hybrid DFT (HSE06) predicts that CdZnSSe [P-6m2] has a volume of the conventional unit cell of 158.6 Å³, a number of formula units Z of 2 and a volume per atom of 19.83 Å³.

r2SCAN+rVV10 predicts that NaSc₂AsS₂ [No. 166] has a unit cell volume (hexagonal axes) of 366.1 Å³ and a number of formula units Z of 3.

OFR2 gives Li5PTe [P4/mmm] a cell volume V (Z = 1) of 117.3 Å³ and a volume per atom of 16.76 Å³.

r2SCAN+U predicts that Rb₂PbCoO₄ [No. 82] has a cell volume (16 atoms) of 292.8 Å³ and a volume per atom of 18.30 Å³.

r2SCAN+D3(BJ) gives VSe2N3Cl2 [P-1] a unit cell volume (Z = 2) of 307.5 Å³ and a volume per atom of 19.22 Å³.

PBEsol+U gives Tl₂SnZn₂Te₄ [No. 12] a unit cell volume (18 atoms) of 541.8 Å³ and a volume per atom of 30.10 Å³.

DFT-PBEsol predicts that AlB₂P₂As [No. 119] has a unit-cell volume (12 atoms) of 179.8 Å³.

DFT (r2SCAN) gives SrCa₂In₂As₄ [No. 12] a volume of the unit cell (Z = 2) of 526.4 Å³ and a volume per atom of 29.24 Å³.